Simulation summary

- Ge3SiO8 (space group #154), F(O) defect, site 6c at 0.19 0.55 0.92: HSE06 hybrid DFT transition level (1+/1−) above Ev 4.07 eV, transition level (1+/1−) below Ec 1.87 eV
- LaCuSn (space group P63/mmc): HSE06 + SOC intrinsic carrier concentration at room temperature 5e+20 cm⁻³, intrinsic carrier concentration at 600 K 5.4e+20 cm⁻³, intrinsic carrier concentration at 900 K 6.1e+20 cm⁻³
- GeSSe (space group #11): r2SCAN+rVV10 (remark: without LO-TO splitting) highest Γ-point phonon frequency 358 1/cm
- ZnC2O4N4H6 (space group #7), n-type carriers: r2SCAN + SOC Seebeck coefficient α for a doping density of 1e+18/cm³ at 900 K -738 μV K⁻¹, Seebeck coefficient α for a doping density of 1e+19/cm³ at 900 K -539 μV K⁻¹, Seebeck coefficient α for a doping density of 1e+20/cm³ at 900 K -342 μV K⁻¹, Seebeck coefficient α for a doping density of 1e+21/cm³ at 900 K -156 μV K⁻¹
- Li4Mn(BO3)2 (space group #58): r2SCAN+U E above hull 11 meV per atom, ρ_calc 2.76 g/cm^3
- alpha-Al2O3 (space group #167), La(Al)–Zn(Al) complex: r2SCAN meta-GGA lowest energy found relative to the nearest-neighbour configuration for defects 3.85 Å apart in charge state -1 -0.04 eV
- amorphous Al27.9Sc10.2Si6.2O27.8N27.8: r2SCAN+rVV10 (remark: a learned potential made the glass) minimum thermal conductivity at room temperature (Cahill-Pohl model) 1.4 W/(m K), glass-limit thermal conductivity from Cahill's formula for T ≫ ΘD 1.9 W/(m K), P-wave velocity VP 8.44 km/s, transverse elastic wave velocity 4.69 km/s
- La8Ge5Se (space group #82): r2SCAN meta-GGA second-order elastic constant C11 98.2 GPa, second-order elastic constant C12 34.8 GPa, second-order elastic constant C13 31.2 GPa, second-order elastic constant C33 95.1 GPa, second-order elastic constant C44 23.9 GPa, second-order elastic constant C66 23.8 GPa
- MgAl2GeAs4 (space group #31), (100)-oriented surface: r2SCAN+rVV10 E_surf 0.80 J/m^2
- Cu2Pd3O8 (space group #12): HSE06 hybrid DFT largest sphere-integrated Cu moment magnitude 0.76 μ_B
- LuScB2O6 (space group R-3), +1% uniaxial strain along [0001]: CAM-B3LYP calculated E_gap 9.94 eV
- Y3RhSi3 (space group #12): r2SCAN meta-GGA average QTAIM atomic volume of Y 16.2 Å3, average QTAIM atomic volume of Rh 21.6 Å3, average QTAIM atomic volume of Si 23.8 Å3
- I4/mmm K2MgH4(001) on P63/mmc WSe2(0001): r2SCAN+rVV10 with HSE06 band edges valence band offset ΔEv (positive if lower in WSe2) 0.400 eV, conduction band offset ΔEc (positive if lower in WSe2) 3.59 eV
- Sr2YFe2GaO7 (space group #9): r2SCAN+U principal EFG component Vzz at the Y site -7.48 ×10²¹ V/m², asymmetry parameter η of the Y EFG tensor 0.46, principal EFG component Vzz at the Ga site -7.89 ×10²¹ V/m², asymmetry parameter η of the Ga EFG tensor 0.13, magnitude of CQ(Ga) 32.6 MHz, maximum gallium nuclear quadrupole resonance (NQR) frequency 16.4 MHz
- RbMo6Se7 (space group #148): r2SCAN meta-GGA imaginary dielectric function ε2 (interband only) at 3 eV 10, imaginary dielectric function ε2 (interband only) at 5 eV 10
- V6MoIr (space group #38): r2SCAN meta-GGA density of states at the Fermi level with spin-orbit coupling 0.76 per eV per atom
- Au3AlSbAs (space group #11): HSE06 hybrid DFT electronic DOS in a window of about ±0.4 eV centered on the Fermi energy 0.303 states/eV per atom
- CsLiCl2 (space group P4/nmm), (001) surface, 9.4 Å film: HSE06 hybrid DFT surface EA 0.75 eV
- SiSe2 (space group I4/mcm), electrons: r2SCAN + SOC maximum S²σ/τ at room temperature 15 ×10¹⁰ W/(m K² s), maximum S²σ/τ at 600 K 37 ×10¹⁰ W/(m K² s), maximum S²σ/τ at 900 K 58 ×10¹⁰ W/(m K² s)
- PaP2 (space group #129): r2SCAN meta-GGA abs. cross section per particle volume (small sphere in water, 400–700 nm) 11 μm²/μm³, abs. cross section per particle volume (small sphere in water, 700–1350 nm) 5.2 μm²/μm³
- Sr2LaY2Se4I2 (space group R-3m): r2SCAN+rVV10 shear modulus 16 GPa, Young's modulus 43 GPa
- Zr3Al (space group I4/mmm): r2SCAN meta-GGA ħω_p 3.86 eV, square root of the mean-square Fermi velocity 3.54 ×10⁵ m/s, λ × ρ0 12.8 ×10⁻¹⁶ Ω m², plasma frequency along the direction where it is lowest 2.79 eV, Drude plasma energy (maximum over directions) 4.29 eV, resistivity–mean free path product along the best axis 10.3 ×10⁻¹⁶ Ω m²
- TaMoS3Se (space group #8), Cl(S) defect (site 1 of 3), 1 in 18: rVV10 ΔE_sub -0.43 eV